Simulation summary

HSE06 hybrid DFT run on K2CeErSe4 (potassium cerium erbium selenide) (P2/m) (remark: 4f levels left out) finished: calculated band gap = 2.78 eV
HSE06 hybrid DFT run on Mn2FeSi3 (manganese iron silicide) (Cmmm) finished: calculated band gap = 0.00 eV
HSE06 hybrid DFT run on AgOF2 (C2) finished: calculated band gap = 2.51 eV
HSE06 hybrid DFT run on Ga5N3O3 (Pmm2) finished: calculated band gap = 3.25 eV